Simulation summary

We ran DFT (r2SCAN) on tetragonal Mg1 Sc1 Zr1 [#129] and found that its N(EF) is 0.94 per eV per atom.
When Ti2V2W3 [R-3m] is calculated with DFT (r2SCAN), the N(EF) is 0.87 per eV per atom.
We ran DFT (r2SCAN) on rhombohedral Mn1 Ru4 V3 [#166] and found that its N(EF) is 0.56 per eV per atom.
We ran r2SCAN+rVV10 on monoclinic Ba1 Ce4 S8 [#12] and found that its N(EF) is 1.58 per eV per atom.
When tetragonal Fe2 Mn1 V3 [#123] is calculated with DFT (r2SCAN), the N(EF) is 0.46 per eV per atom.
We ran DFT (r2SCAN) on tetragonal Ag1 Se2 Te1 [#139] and found that its N(EF) is 0.57 per eV per atom.
We ran DFT (r2SCAN) on monoclinic Fe2 Pt6 Rh1 [#12] and found that its N(EF) is 0.73 per eV per atom.
When monoclinic In3 Ni1 Sn1 [#12] is calculated with DFT (r2SCAN), the N(EF) is 0.44 per eV per atom.
When orthorhombic Co1 Rh1 Sb2 [#51] is calculated with DFT (r2SCAN), the N(EF) is 0.46 per eV per atom.
When CsCl-type YTl [#221] is calculated with DFT (r2SCAN), the N(EF) is 0.69 per eV per atom.
We ran DFT (r2SCAN) on tetragonal Pt4 Rh1 Ru4 [#139] and found that its N(EF) is 0.92 per eV per atom.
When monoclinic Ba8 In2 Pt1 [#12] is calculated with DFT (r2SCAN), the N(EF) is 0.72 per eV per atom.